Calculated properties

HSE06 predicts that rhombohedral Cm2H4Te in R-3m has a computed energy gap of 2.06 eV. GW (G0W0 from r2SCAN) predicts that orthorhombic AlCaB3O7 in Cmme has a computed energy gap of 8.80 eV.